Simulation summary

formula & space group & method & cell volume [Å³] & number of atoms in the cell & volume per atom [Å³] \\
\hline
sodium cobalt vanadium oxide (Na$_{2}$CoV$_{2}$O$_{7}$) & P$\bar{4}$2$_{1}$m & PBE+U & 366.5 & 24 & 15.27 \\